Compound, Space group, System, Theory, Remark, Result, measured
ordered CdS₀.₂Te₀.₆Se₀.₂, P1, -, PBEsol, -, V/N 30.8 Å³ per atom, -
Y₃Ge₂S, Immm, -, r2SCAN, -, ΔHf -1.42 eV atom⁻¹, -
AcCmV₂O₈, I4̄m2, -, r2SCAN, -, V/N 15.3 Å³ per atom, -
Ba2CaSeO6, Fm-3m, -, LDA, -, G_Hill 84.76 GPa; Hill-averaged Young's modulus 209.5 GPa; single-crystal elastic constant C11 260.1 GPa; single-crystal elastic constant C12 68.22 GPa; single-crystal elastic constant C44 78.05 GPa, -
Co₄RhNiAl₆, Imm2, -, HSE12s, -, density of states N(E) averaged over approximately EF ± 0.4 eV 0.287 states/eV per atom; spin polarisation of the electronic states near the Fermi level -21.27 %; maximum local spin moment 1.629 μ_B, -
Rb₃Mg₂PaSe₆, C2/m, -, r²SCAN+rVV10, -, energy above the ground-state hull 5 meV per atom; atomization energy per atom 3.98 eV atom⁻¹; crystal density 4.93 g/cm3; formation energy with SOC -1.552 eV atom⁻¹, -
CsTl₃Sn₄TeS₅, P2₁, -, r²SCAN+rVV10, -, ΔHf -0.55 eV atom⁻¹, -
Cs2CaP4O12, I-4, -, r²SCAN shifted to the HSE06 gap, -, photon energy at which the direct absorption coefficient reaches 1 μm⁻¹ 8.15 eV; calculated onset energy in excess of the band gap Eg 0.67 eV; photon energy at which the direct absorption coefficient reaches 10 μm⁻¹ 8.70 eV; direct optical absorption coefficient α at λ = 589 nm 0.00 per μm; η_max of an ideal 0.5 μm thick solar cell (direct transitions only) 0.0 %, -
Pb₃Sn₂Se₅, I4/mmm, -, r2SCAN, -, V/N 28.6 Å³ per atom, -
Ge2Ta2O8(SO4), Cc, -, r²SCAN with spin–orbit coupling, -, VB spin splitting 0.00 meV; spin-splitting energy ΔE (CB) 100 meV, -
Au₂HgGeS₂Se₂, C2, -, TASK, -, calculated energy gap 2.11 eV, -
Sr₂PtGa(0001) slab, R3m, -, "RPA, on RPBE's structures", -, RPA adsorption energy of CO -0.32 eV, -
PdAu₃Zn, P1̄, -, r2SCAN, "metallic, and in good metals electrons carry most of the heat", B/G 7.50; longitudinal acoustic velocity 3.38 km s⁻¹; transverse wave speed cT 1.14 km s⁻¹; vm 1.29 km s⁻¹; Debye temperature 152 K; minimum lattice thermal conductivity κ_min 0.49 W/(m K), -
ordered TiGe₀.₅Si₀.₅, P2₁/m, absolute temperature 300 K, r2SCAN, -, phonon frequency at which cumulative κ_lat reaches 50% of the total 99 cm^-1; phonon frequency at which cumulative κ_lat reaches 90% of the total 222 cm^-1, -
Rh5Pt3, P4/mmm, -, r2SCAN, -, ε2 at 3 eV excluding the intraband (Drude) term 14; ε2 at 5 eV excluding the intraband (Drude) term 4.2, -
Li₂SrHfCl₈, P1̄, -, r²SCAN+rVV10, -, effective mass of holes at 8° to the b-axis 1.5 m₀; hole effective mass at 9° from the normal to the bc plane 6.3 m₀; mh* (3° from c*) 29 m₀, -
NaI3O8, P-4, "Na vacancy, site 1c at 0.5 0.5 0, in equilibrium with the phases into which the crystal would decompose", r²SCAN with HSE06 band edges, -, defect formation energy with EF halfway between the VBM and CBM 0.43 eV, -
Ta3Ir5, Amm2, -, MACE-MPA-0 (machine-learned potential), -, lowest zone-center optical phonon frequency (negative if imaginary) 66.80 cm^-1, -
AgAuF₆, R3̄, holes, r²SCAN with spin–orbit coupling, "The undoped crystal's own electrons and holes change the coefficient by 10 μV/K or more up to 10¹⁸ per cm³ at 600 K and up to 10¹⁹ at 900 K, and the second set's often at heavier doping and lower temperature too. Those values hang on the gap, and on giving electrons and holes the same relaxation time. r2SCAN usually makes a gap too narrow. HSE06 gives these bands a gap of 1.39 eV", 300 K Seebeck coefficient when doped to 1e+18 carriers per cubic centimeter 720 μV/K; 300 K Seebeck coefficient when doped to 1e+19 carriers per cubic centimeter 522 μV/K; 300 K Seebeck coefficient when doped to 1e+20 carriers per cubic centimeter 325 μV/K; 300 K Seebeck coefficient when doped to 1e+21 carriers per cubic centimeter 140 μV/K, -
CdSnSe, Cmme, -, r²SCAN+rVV10, -, magnetic moment 0.00 μB per atom, -
Y2ZnGeO6, R-3, -, PBEsol, without LO-TO splitting, highest-frequency Γ mode without LO–TO splitting 691 cm^-1, -
Fr3RhF6, Fm-3m, -, r2SCAN, -, average Fr Bader charge 0.94 e; average Rh Bader charge 1.65 e; average F Bader charge -0.74 e, -
Cd₃BeS₃Se, P4/mmm, -, PBEsol, -, ΔHf -0.36 eV atom⁻¹, -
Sr₂SnSbP, P2₁/m, electrons, r²SCAN with spin–orbit coupling, "The undoped crystal's own electrons and holes change the coefficient by 10 μV/K or more up to 10¹⁸ per cm³ at 900 K, and the second set's often at heavier doping and lower temperature too. Those values hang on the gap, and on giving electrons and holes the same relaxation time. r2SCAN usually makes a gap too narrow. HSE06 gives these bands a gap of 0.83 eV", maximum S²σ/τ at room temperature 11 ×10¹⁰ W/(m K² s); maximum S²σ/τ at 600 K 27 ×10¹⁰ W/(m K² s); maximum S²σ/τ at 900 K 41 ×10¹⁰ W/(m K² s), -
Li2Ti2Ni2GaAl, P-4m2, -, r2SCAN, -, principal EFG component Vzz at the Al site -0.105 ×10²¹ V/m²; electric field gradient asymmetry η at the aluminum nucleus 0.00; absolute value of eQV_zz/h at the aluminum nucleus 0.371 MHz; highest pure quadrupole resonance frequency of aluminum 0.111 MHz, -
RbCaTiF6, Imma, -, r²SCAN+U, -, calculated min. direct gap 2.08 eV, -
Ti₂Co₂Zn, P4/mbm, -, r2SCAN, -, calculated energy gap 0.00 eV, -
ZrMo₂Fe₉, R3̄m, -, r2SCAN, -, site-resolved magnetic moment (Zr) -0.49 μ_B; site-resolved magnetic moment (Mo) -0.13 μ_B, -
La₂Zn₃InAl₄, P4̄m2, -, r2SCAN, -, number of electrons in occupied 5d states per La atom 2.5; barycentre of the filled part of the La 5d band referenced to the Fermi energy -2.24 eV; number of electrons in occupied 4f states per La atom 0.1; barycentre of the filled part of the La 4f band referenced to the Fermi energy -1.64 eV; number of electrons in occupied 3d states per Zn atom 9.9; barycentre of the filled part of the Zn 3d band referenced to the Fermi energy -7.75 eV, -
Rh5Pd, P4/mmm, -, r2SCAN, -, mean Bader basin volume V_Bader of Rh 13.8 Å³; mean Bader basin volume V_Bader of Pd 14.3 Å³, -
YIn₃GaN₅, R3m, -, r2SCAN, -, mh* (harmonic average over directions) 0.480 m₀, -
strontium chloride, P4₂/mnm, -, HSE06, -, calculated energy gap 6.63 eV, SrCl2 (Fm-3m): band gap 7.5 eV